Compound; Space group; System; Theory; Remark; Result
BaW2TeO9; P21, No. 4; -; r2SCAN meta-GGA; -; "maximum longitudinal piezoelectric stress coefficient 0.88 C m⁻²; maximum longitudinal piezoelectric coefficient d33* 10.0 pC/N; largest shear piezoelectric modulus d 18.8 pC/N; absolute value of the hydrostatic piezoelectric charge coefficient 5.9 pC/N; maximum longitudinal piezoelectric voltage coefficient 48.7 mV m/N; highest electromechanical coupling constant K² (thickness mode) 3.3 %"
intermetallic CuZnGa3; P-1, No. 2; -; r2SCAN meta-GGA; -; "absolute value of eQV_zz/h at the zinc nucleus 11.8 MHz; highest nuclear quadrupole resonance frequency of zinc 3.45 MHz"
C7H6Bi2; P21, No. 4; -; HSE06+D3; -; "volumetric mass density 3.821 g/cm^3; avg. NN distance rNN 1.290 angstrom; a 8.610 angstrom; cell parameter along the b axis 6.633 angstrom; unit-cell edge length c 8.345 angstrom; angle between the a and c axes of the conventional cell 112.1 deg"
CsICl6; R-3m, No. 166; -; r2SCAN meta-GGA; -; E_form -0.8 eV per atom
YLuBiO2 (yttrium lutetium bismuth oxide); Cmmm, No. 65; superlattice period 1 + 1; r2SCAN meta-GGA; -; "refractive index at 193 nm 1.380; 193 nm extinction coefficient 1.421"
orthorhombic Ca2Ge; -; As substitutional on Ge; HSE06 hybrid DFT; -; "ε(0/+1) − Ev 0.74 eV; donor ionization energy (0/+1) 0.00 eV"
CsMgI3 (cesium magnesium iodide); P63/mmc, No. 194; -; r2SCAN+rVV10; -; "mean phonon frequency ⟨ω⟩ for Cs atoms 39 cm-1; mean phonon frequency ⟨ω⟩ for Mg atoms 196 cm-1; mean phonon frequency ⟨ω⟩ for I atoms 69 cm-1"
Ca2CuF8 (calcium copper fluoride); C2/m, No. 12; -; HSE06 hybrid DFT; -; calculated electronic band gap 1.5 eV
LaNdO3; R3c; -; HSE06 hybrid DFT; 4f levels left out; calculated electronic band gap 5.2 eV
intermetallic Ba2CaAu; Pmmn, No. 59; -; r2SCAN meta-GGA; -; E_form -0.4 eV per atom
Fe2Sb (iron antimonide); P4/nmm, No. 129; -; r2SCAN meta-GGA; -; worst-axis ρ0λ 59.5 ×10⁻¹⁶ Ω m²
NaTb(SO4)2·H2O; P3121, No. 152; -; r2SCAN meta-GGA; 4f levels left out; "rate of change of the band gap with pressure 77.3 meV/GPa; calculated band-gap deformation potential dE_g/d ln V -4.91 eV; calculated derivative of the smallest direct gap with respect to ln V -4.91 eV; bulk modulus of elasticity 63.5 GPa"
Rb6Ge2O7; P21/c; -; r2SCAN meta-GGA; -; "mh at 4° to [001] 4.2 m_0; effective mass of holes in the b direction 4.2 m_0; mh* (4° from a*) 16 m_0"
intermetallic CaZnGa; P63/mmc, No. 194; -; r2SCAN meta-GGA; -; "real permittivity ε′ at 633 nm -8.8; optical dielectric constant (imaginary part, 633 nm) 21"
Ti5Si3 on AlGaSb2(001); -; -; r2SCAN meta-GGA; -; specific interfacial energy 0.99 J m-2
Lu3Au3Sb4; I-43d; -; r2SCAN meta-GGA; -; incompressibility 90 GPa